compound; symmetry; method; remark; cell volume V [Å³]; number of formula units Z
K2P2SO5; Imm2; DFT-PBEsol; doubtful; 457.2; 2
CoOF; Pmn21; r²SCAN+U; -; 62.82; 2